| compound | symmetry | method | dh [pC/N] | maximum shear-mode piezoelectric charge coefficient [pC/N] | max. thickness-shear k² [%] |
|---|---|---|---|---|---|
| zinc-blende ZnSe | No. 216 | DFT (r2SCAN) | 0.0 | 0.1 | 0.0 |